Hf3PbC2 [P63/mmc]
functional: BEEF-vdW
cell volume: 195.8 Å³
number of formula units Z: 2

monoclinic C$_{2}$H$_{10}$N$_{2}$OSe$_{3}$W [P2$_{1}$/c]
functional: r2SCAN+D3(BJ)
cell volume: 929.0 Å³
number of atoms in the cell: 76

orthorhombic Nb$_{6}$W$_{5}$Al [Immm]
functional: DFT (r2SCAN)
cell volume: 404.4 Å³
number of formula units Z: 2
volume per atom: 16.85 Å³

orthorhombic LuHf$_{2}$ON$_{3}$ [Cmcm]
functional: DFT (r2SCAN)
cell volume: 342.4 Å³
number of formula units Z: 4
volume per atom: 12.23 Å³

rhombohedral NaTaO$_{3}$ [R3c]
functional: PET-OMat-S (machine-learned potential)
cell volume (hexagonal axes): 366.8 Å³
number of atoms in the cell: 30

hexagonal Ba$_{4}$Ta$_{2}$O$_{9}$ [P6$_{3}$/mmc]
functional: DFT (r2SCAN)
cell volume: 531.9 Å³
number of formula units Z: 2

monoclinic CuMgF$_{5}$ [P2$_{1}$/c]
functional: DFT (r2SCAN)
cell volume: 318.4 Å³
number of atoms in the cell: 28
volume per atom: 11.37 Å³

bcc V
functional: DFT (r2SCAN)
cell volume (2 atoms): 26.95 Å³
volume per atom: 13.47 Å³

trigonal MgZn$_{2}$SeTe$_{2}$ [P3m1]
functional: PET-OMAD-S (machine-learned potential)
cell volume: 165.7 Å³
number of atoms in the cell: 6

W2S3Se [R3m]
functional: rev-vdW-DF2
cell volume (hexagonal axes): 334.9 Å³
number of atoms in the cell: 18
volume per atom: 18.61 Å³

tetragonal ZrIrTe [P4/nmm]
functional: r2SCAN+rVV10
cell volume (6 atoms): 128.4 Å³
volume per atom: 21.40 Å³

rhombohedral CuSnTa$_{2}$Se$_{4}$ [R3m]
functional: DFT (r2SCAN)
cell volume (hexagonal axes, Z = 3): 503.0 Å³

tetragonal CuAlAs$_{2}$ [P-42$_{1}$m]
functional: r2SCANh
cell volume: 161.6 Å³
number of atoms in the cell: 8

orthorhombic Hf$_{2}$Au$_{3}$In$_{3}$ [Amm2]
functional: RPBE
cell volume: 336.5 Å³
number of formula units Z: 2

hexagonal BaAl$_{2}$As$_{2}$ [P6$_{3}$/mmc]
functional: r2SCAN+rVV10
cell volume (10 atoms): 261.4 Å³

rhombohedral Ta$_{3}$V$_{3}$Pt$_{2}$ [R32]
functional: DFT (r2SCAN)
cell volume (hexagonal axes): 374.4 Å³
number of formula units Z: 3

hexagonal Ti$_{4}$InSn [P-6m2]
functional: DFT (PBEsol)
cell volume (6 atoms): 106.6 Å³

monoclinic K$_{5}$Na$_{2}$LiSi$_{8}$ [P2$_{1}$]
functional: DFT (r2SCAN)
cell volume: 920.0 Å³
number of formula units Z: 2

monoclinic Ag$_{2}$SO$_{3}$ [P2$_{1}$/c]
functional: SevenNet-0 (machine-learned potential)
cell volume (Z = 4): 374.3 Å³

tetragonal CsCo$_{2}$As$_{2}$ [I4/mmm]
functional: DFT (r2SCAN)
cell volume: 214.7 Å³
number of atoms in the cell: 10

orthorhombic CrRu$_{2}$ [Pnma]
functional: DFT (PBEsol)
cell volume: 153.9 Å³
number of formula units Z: 4

monoclinic Tl$_{4}$U$_{3}$PuO$_{12}$ [C2/m]
functional: r2SCAN+U
cell volume (Z = 2): 653.2 Å³

LaYO4 [P1]
functional: TM
cell volume (12 atoms): 168.5 Å³

orthorhombic Hf$_{3}$TaAu$_{8}$ [Immm]
functional: SevenNet-0 (machine-learned potential)
cell volume: 445.1 Å³
number of atoms in the cell: 24

tetragonal V$_{2}$N [P4$_{2}$/mnm]
functional: r2SCAN-L
cell volume: 64.06 Å³
number of atoms in the cell: 6

tetragonal Zr$_{4}$Ta$_{4}$Ag$_{3}$Au [I4mm]
functional: EAM (force field)
remark: doubtful: it relaxed to a cell whose proportions differ from the given one's by over 8%
cell volume: 470.2 Å³
number of atoms in the cell: 24

hexagonal Li$_{6}$ZnS$_{4}$ [P6$_{3}$mc]
functional: PBE+U
cell volume (Z = 2): 354.3 Å³

Ag3Pb3AuBi [Pmm2]
functional: DFT (r2SCAN)
cell volume (Z = 1): 203.4 Å³
volume per atom: 25.43 Å³

tetragonal HfZr$_{2}$Cu [P4/mmm]
functional: DFT (PBEsol)
cell volume (Z = 1): 77.27 Å³
volume per atom: 19.32 Å³

orthorhombic Ca$_{3}$YLu$_{2}$Rh$_{6}$ [Cmmm]
functional: r2SCAN+D3(BJ)-ATM
cell volume: 458.9 Å³
number of atoms in the cell: 24

tetragonal NiPdAu$_{2}$Sn$_{8}$ [I4/mmm]
functional: DFT (r2SCAN)
cell volume (Z = 2): 559.6 Å³
volume per atom: 23.32 Å³

tetragonal Ir$_{3}$Ru [P4/mmm]
functional: DFT-LDA
cell volume (Z = 1): 54.63 Å³